Calculated properties

Within DFT-PBEsol, ScInSi2O7 in C2 is found to have a cell volume of 259.5 Å³ and a number of atoms in the cell of 22. YW2O6 in C2/m was studied in r²SCAN+U, where its cell volume equals 241.7 Å³ and its number of atoms in the cell equals 18. Rb3KCl4 in Pm-3m was studied in r²SCAN+rVV10, where its cell volume equals 272.2 Å³ and its number of atoms in the cell equals 8. K2CeSe3 in C2/m was studied in r²SCAN+rVV10, where its cell volume (24 atoms) equals 742.6 Å³ and its volume per atom equals 30.94 Å³.